First-principles data

1. Rb4Pa3US12 [Im-3m]: r2SCAN+rVV10 shortest U–S bond length 2.60 Å, shortest Pa–S bond length 2.61 Å, shortest Rb–S bond length 3.69 Å